Simulation summary

## BaMgInGa2 (I-4m2, no. 119)
r²SCAN results
plasma frequency ωp: 4.10 eV
root-mean-square Fermi velocity: 7.03 ×10⁵ m/s
figure of merit ρ0λ: 21.6 ×10⁻¹⁶ Ω m²
minimum unscreened plasma frequency: 3.40 eV
largest principal plasma frequency: 4.42 eV
resistivity–mean free path product along the best axis: 19.4 ×10⁻¹⁶ Ω m²

## RhSi3P3 (P1, no. 1)
r²SCAN results
nearest-neighbour P–P distance: 2.21 Å
minimum Si–P interatomic distance: 2.26 Å
minimum Rh–Si interatomic distance: 2.36 Å

## Ba2SrSbO6 (Fm-3m, no. 225)
r²SCAN results
reflectivity for light of wavelength 450 nm: 8 %
reflectivity for light of wavelength 550 nm: 7 %
reflectivity for light of wavelength 633 nm: 5 %
reflectivity for light of wavelength 650 nm: 6 %

## La3Cu2Zn (Cmmm, no. 65)
r²SCAN results
EFG tensor eigenvalue Vzz for Cu: -1.22 ×10²¹ V/m²
η of the EFG at Cu: 0.05
absolute value of eQV_zz/h at the copper nucleus: 6.47 MHz
highest NQR transition frequency for Cu: 3.24 MHz
EFG tensor eigenvalue Vzz for Zn: 1.03 ×10²¹ V/m²
η of the EFG at Zn: 0.41

## Li2TeCl6 (P-31m), sheet, 1 layer
r2SCAN+D3(BJ)-ATM results
energy of cleavage: 0.2 J/m²

## CdI2-type TiCl2 (P-3m1)
HSE results
computed VBM–CBM gap: 2.6 eV

## MgPSe3 on WSi2N4
r2SCAN+rVV10 with HSE06 band edges results
conduction band step from WSi2N4 to MgPSe3: -0.575 eV

## CoW2Cl10 (Cc, no. 9)
r2SCAN+U+rVV10 results
valence band edge splitting ΔEv between spin channels: 0.91 eV
energy of the other spin channel's band edge above the conduction band minimum: 0.73 eV